r²SCAN+U predicts that a Ni1 O4 S1(110) slab (space group Pnma, orthorhombic) has a surface energy γ of 0.64 J/m^2.
DFT-r2SCAN gives a La1 O1 P1(101) slab (space group P21/m, monoclinic) a surface energy γ of 0.74 J/m^2.